cubic Co6Y12Te (space group #204) by DFT (r2SCAN) → distance to the convex hull 31 meV per atom, crystal binding energy relative to isolated atoms 4.43 eV/atom, density of states at the Fermi energy 0.57 per eV per atom, bare linear specific-heat coefficient γb 25.7 mJ/(mol K²), D_calc 5.54 g/cm^3, formation energy with SOC -0.214 eV/atom
orthorhombic NiZr2N (space group #63) by DFT (r2SCAN) → distance to the convex hull 89 meV per atom, crystal binding energy relative to isolated atoms 6.32 eV/atom, density of states at the Fermi energy 0.67 per eV per atom, bare linear specific-heat coefficient γb 6.28 mJ/(mol K²), D_calc 7.32 g/cm^3
orthorhombic In2RhBa (space group #63) by DFT (r2SCAN) → distance to the convex hull 0.0 meV per atom, crystal binding energy relative to isolated atoms 3.66 eV/atom, density of states at the Fermi energy 0.45 per eV per atom, bare linear specific-heat coefficient γb 4.24 mJ/(mol K²), D_calc 7.45 g/cm^3
orthorhombic Al4CuPdBa2 (space group #38) by DFT (r2SCAN) → distance to the convex hull 0.0 meV per atom, crystal binding energy relative to isolated atoms 3.79 eV/atom, density of states at the Fermi energy 0.48 per eV per atom, bare linear specific-heat coefficient γb 9.12 mJ/(mol K²), D_calc 4.73 g/cm^3
tetragonal AlAu4 (space group #87) by DFT (r2SCAN) → distance to the convex hull 19 meV per atom, crystal binding energy relative to isolated atoms 3.65 eV/atom, density of states at the Fermi energy 0.25 per eV per atom, bare linear specific-heat coefficient γb 2.90 mJ/(mol K²), D_calc 15.93 g/cm^3, formation energy with SOC -0.197 eV/atom [expt.: AlAu4 (cubic, P4132): density = 16.2 g/cm³]
Fe14NiIr (space group Cmmm) by DFT (r2SCAN) → distance to the convex hull 8 meV per atom, crystal binding energy relative to isolated atoms 4.88 eV/atom, density of states at the Fermi energy 0.48 per eV per atom, bare linear specific-heat coefficient γb 17.9 mJ/(mol K²), D_calc 8.97 g/cm^3, formation energy with SOC -0.063 eV/atom
monoclinic MnWY2Si2C (space group #8) by DFT (r2SCAN) → distance to the convex hull 27 meV per atom, crystal binding energy relative to isolated atoms 5.80 eV/atom, density of states at the Fermi energy 0.43 per eV per atom, bare linear specific-heat coefficient γb 7.00 mJ/(mol K²), D_calc 6.79 g/cm^3, formation energy with SOC -0.598 eV/atom
orthorhombic PaAc2N4 (space group #55) by DFT (r2SCAN) → distance to the convex hull 54 meV per atom, crystal binding energy relative to isolated atoms 6.11 eV/atom, density of states at the Fermi energy 0.55 per eV per atom, bare linear specific-heat coefficient γb 9.10 mJ/(mol K²), D_calc 9.79 g/cm^3, formation energy with SOC -1.487 eV/atom
tetragonal Ir4MgB4 (space group #137) by DFT (r2SCAN) → distance to the convex hull 89 meV per atom, crystal binding energy relative to isolated atoms 6.41 eV/atom, density of states at the Fermi energy 0.30 per eV per atom, bare linear specific-heat coefficient γb 6.39 mJ/(mol K²), D_calc 13.37 g/cm^3, formation energy with SOC -0.275 eV/atom
tetragonal AlGa3In4Ba2 (space group #115) by DFT (r2SCAN) → distance to the convex hull 34 meV per atom, crystal binding energy relative to isolated atoms 3.04 eV/atom, density of states at the Fermi energy 0.23 per eV per atom, bare linear specific-heat coefficient γb 5.4 mJ/(mol K²), D_calc 6.12 g/cm^3
monoclinic SnZn2Sb3 (space group #9) by r²SCAN+rVV10 → distance to the convex hull 44 meV per atom, crystal binding energy relative to isolated atoms 2.57 eV/atom, density of states at the Fermi energy 0.39 per eV per atom, bare linear specific-heat coefficient γb 5.46 mJ/(mol K²), D_calc 5.75 g/cm^3, formation energy with SOC -0.032 eV/atom
hexagonal Ga3Ca (space group #194) by DFT (r2SCAN) → distance to the convex hull 110 meV per atom, crystal binding energy relative to isolated atoms 3.03 eV/atom, density of states at the Fermi energy 0.51 per eV per atom, bare linear specific-heat coefficient γb 4.84 mJ/(mol K²), D_calc 5.02 g/cm^3
tetragonal AgMg2Sc2 (space group #139) by DFT (r2SCAN) → distance to the convex hull 17 meV per atom, crystal binding energy relative to isolated atoms 2.99 eV/atom, density of states at the Fermi energy 0.68 per eV per atom, bare linear specific-heat coefficient γb 8.05 mJ/(mol K²), D_calc 3.73 g/cm^3
tetragonal InPt12Cr3 (space group #123) by DFT (r2SCAN) → distance to the convex hull 2 meV per atom, crystal binding energy relative to isolated atoms 5.42 eV/atom, density of states at the Fermi energy 1.10 per eV per atom, bare linear specific-heat coefficient γb 41.4 mJ/(mol K²), D_calc 17.87 g/cm^3, formation energy with SOC -0.338 eV/atom
trigonal In3CuY2 (space group #156) by DFT (r2SCAN) → distance to the convex hull 7 meV per atom, crystal binding energy relative to isolated atoms 3.76 eV/atom, density of states at the Fermi energy 0.15 per eV per atom, bare linear specific-heat coefficient γb 2.10 mJ/(mol K²), D_calc 6.82 g/cm^3
tetragonal NbHf2Sb (space group #123) by DFT (r2SCAN) → distance to the convex hull 31 meV per atom, crystal binding energy relative to isolated atoms 5.81 eV/atom, density of states at the Fermi energy 0.58 per eV per atom, bare linear specific-heat coefficient γb 5.44 mJ/(mol K²), D_calc 11.5 g/cm^3, formation energy with SOC -0.384 eV/atom
monoclinic GaY6S5 (space group #12) by DFT (r2SCAN) → distance to the convex hull 3 meV per atom, crystal binding energy relative to isolated atoms 5.57 eV/atom, density of states at the Fermi energy 0.33 per eV per atom, bare linear specific-heat coefficient γb 9.2 mJ/(mol K²), D_calc 4.80 g/cm^3
monoclinic Hf4C2O (space group #12) by DFT (r2SCAN) → distance to the convex hull 77 meV per atom, crystal binding energy relative to isolated atoms 7.62 eV/atom, density of states at the Fermi energy 0.34 per eV per atom, bare linear specific-heat coefficient γb 5.60 mJ/(mol K²), D_calc 12.89 g/cm^3, formation energy with SOC -1.405 eV/atom
tetragonal Bi2Gd2Cs2S (space group #139) by r²SCAN+rVV10 → distance to the convex hull 4 meV per atom, crystal binding energy relative to isolated atoms 3.85 eV/atom, density of states at the Fermi energy 0.24 per eV per atom, bare linear specific-heat coefficient γb 3.92 mJ/(mol K²), D_calc 6.20 g/cm^3, formation energy with SOC -1.226 eV/atom
tetragonal PdIrCo2 (space group #123) by DFT (r2SCAN) → distance to the convex hull 64 meV per atom, crystal binding energy relative to isolated atoms 5.11 eV/atom, density of states at the Fermi energy 0.74 per eV per atom, bare linear specific-heat coefficient γb 6.96 mJ/(mol K²), D_calc 13.15 g/cm^3, formation energy with SOC 0.054 eV/atom
LaCeSbBr2 (space group P3m1) by r²SCAN+rVV10 → distance to the convex hull 14 meV per atom, crystal binding energy relative to isolated atoms 4.67 eV/atom, density of states at the Fermi energy 0.57 per eV per atom, bare linear specific-heat coefficient γb 6.70 mJ/(mol K²), D_calc 5.42 g/cm^3, formation energy with SOC -1.804 eV/atom
orthorhombic InAuEu (space group #62) by DFT (r2SCAN) → distance to the convex hull 0.0 meV per atom, crystal binding energy relative to isolated atoms 3.44 eV/atom, density of states at the Fermi energy 0.60 per eV per atom, bare linear specific-heat coefficient γb 4.23 mJ/(mol K²), D_calc 10.24 g/cm^3, formation energy with SOC -0.795 eV/atom
tetragonal AgBaSi3 (space group #107) by DFT (r2SCAN) → distance to the convex hull 111 meV per atom, crystal binding energy relative to isolated atoms 3.98 eV/atom, density of states at the Fermi energy 0.23 per eV per atom, bare linear specific-heat coefficient γb 2.70 mJ/(mol K²), D_calc 5.20 g/cm^3
YMn6Ge6 (space group Immm) by DFT (r2SCAN) → distance to the convex hull 49 meV per atom, crystal binding energy relative to isolated atoms 3.87 eV/atom, density of states at the Fermi energy 0.38 per eV per atom, bare linear specific-heat coefficient γb 11.6 mJ/(mol K²), D_calc 7.47 g/cm^3